Computed values

DFT-r2SCAN predicts that a-TaNbBN (atomic ratio Ta:Nb:B:N = 62:6:26:6) (remark: a learned potential made the glass) has a density of 14.0 g/cm³.
DFT-HSE06 gives Ge2TcO6 (No. 60) a density of 6.48 g/cm³ and an energy above competing phases of 45 meV/atom.
r2SCAN+rVV10 gives HgSnSe (No. 67) a density of 8.30 g/cm³, an energy above competing phases of 43 meV/atom, a cohesive energy of 2.58 eV/atom and a states at Fermi level of 0.13 per eV per atom.
r2SCAN+rVV10 gives amorphous Si69Al31 oxide (remark: a learned potential made the glass; the cells have voids) a density of 2.37 g/cm³.
DFT-r2SCAN predicts that Ca6HfS8 (No. 225) has a density of 3.11 g/cm³, an energy above competing phases of -8 meV/atom and a cohesive energy of 5.17 eV/atom.
r2SCAN+U predicts that Co3ZrO5 (No. 8) has a density of 5.77 g/cm³ and an energy above competing phases of 112 meV/atom.
DFT-r2SCAN gives BiMg2O4 (No. 227) a density of 6.19 g/cm³, an energy above competing phases of 59 meV/atom and a cohesive energy of 4.55 eV/atom.
DFT-r2SCAN gives Co2Zr2TaN5 (No. 2) a density of 7.77 g/cm³, a cohesive energy of 6.32 eV/atom and a states at Fermi level of 0.09 per eV per atom.
DFT-r2SCAN gives In3Al3As3N2Sb (Cm) a density of 5.198 g/cm³, a mean distance to the nearest neighbour of 2.214 Å, a lattice constant a of 13.00 Å, a lattice constant b of 3.933 Å, a lattice constant c of 10.96 Å and a β of the conventional cell of 114.2 °.
r2SCAN+rVV10 gives PrGaTe2 (No. 26) a density of 6.37 g/cm³, an energy above competing phases of 59 meV/atom and a states at Fermi level of 0.15 per eV per atom.
DFT-r2SCAN predicts that FeCo3B4 (No. 6) has a density of 7.46 g/cm³, an energy above competing phases of 26 meV/atom, a cohesive energy of 5.71 eV/atom and a states at Fermi level of 0.27 per eV per atom.
In the lab, AgGaTe2 (I-42d) shows a density of 6.05 g/cm³ (chalcopyrite, X-ray) and a cohesive energy of 2.81 eV per atom (heat of atomization). DFT-r2SCAN gives AgGaTe2 (I-42d) a density of 5.85 g/cm³, an energy above competing phases of -42 meV/atom and a cohesive energy of 2.90 eV/atom.
r2SCAN+U gives MgMn3Mo4O16 (C2/m) a density of 4.14 g/cm³ and an energy above competing phases of 18 meV/atom.
r2SCAN+rVV10 gives Pd2Au2MoTe5 (No. 2) a density of 9.48 g/cm³, an energy above competing phases of 48 meV/atom, a cohesive energy of 3.73 eV/atom and a states at Fermi level of 0.30 per eV per atom.
r2SCAN+rVV10 predicts that a-Al–Nb–O (31.6 at.% Al, 6 at.% Nb and 62.4 at.% O) (remark: a learned potential made the glass) has a density of 3.664 g/cm³, a Young's modulus of 158.045 GPa, a mean coordination of the cations of 4.904, a mean bond length of 1.853 Å and a formation energy of -3.149 eV/atom.
r2SCAN+rVV10 gives a-Zr–Ta–Ti–O (17.3 at.% Zr, 7.7 at.% Ta, 7.1 at.% Ti and 67.9 at.% O) (remark: a learned potential made the glass) a density of 5.85 g/cm³.
DFT-PBEsol gives La2ON (No. 166) a density of 7.40 g/cm³, an energy above competing phases of -12 meV/atom and a states at Fermi level of 0.30 per eV per atom.
r2SCAN+D3(BJ) gives GaPSiTe (No. 156) a density of 4.297 g/cm³, a mean distance to the nearest neighbour of 2.416 Å, a lattice constant a of 3.767 Å, a lattice constant c of 8.062 Å and a mean distance from the Te site to its 3 nearest neighbours of 2.577 Å.
r2SCAN+rVV10 predicts that MgCu2Sb2 (No. 115) has a density of 6.08 g/cm³, a cohesive energy of 3.19 eV/atom and a states at Fermi level of 0.456 per eV per atom.
r2SCAN+rVV10 gives Pt2ScInTe5 (R-3m) a density of 8.23 g/cm³, an energy above competing phases of 46 meV/atom, a cohesive energy of 4.21 eV/atom and a states at Fermi level of 0.25 per eV per atom.
DFT-r2SCAN gives Ti2Be2C3 (No. 166) a density of 4.08 g/cm³, an energy above competing phases of 8 meV/atom, a cohesive energy of 6.35 eV/atom and a states at Fermi level of 0.11 per eV per atom.
r2SCAN+rVV10 gives a-GeSbSeS (atomic ratio Ge:Sb:Se:S = 31:30:34:5) (remark: a learned potential made the glass) a density of 5.130 g/cm³, a Young's modulus of 28.826 GPa, a mean coordination of 2.963, a mean bond length of 2.582 Å and a formation energy of -0.056 eV/atom.
DFT-HSE06 gives ordered Cs0.5Rb0.5SnBr3 (No. 155) a density of 3.962 g/cm³, a mean distance to the nearest neighbour of 3.083 Å, a lattice constant a of 8.270 Å, a lattice constant c of 19.85 Å, a mean distance from Cs to its 9 nearest neighbours of 3.977 Å and a mean distance from Rb to its 9 nearest neighbours of 3.921 Å.
r2SCAN+rVV10 gives Heusler Ni2ZnGe a density of 9.08 g/cm³, an energy above competing phases of 43 meV/atom, a cohesive energy of 4.12 eV/atom and a states at Fermi level of 0.44 per eV per atom.